Q: What does PBEsol+D3 give for Cs$_3$SO$_4$H [P-43m]?
A: The conventional cell volume (9 atoms) is 200.3 Å³.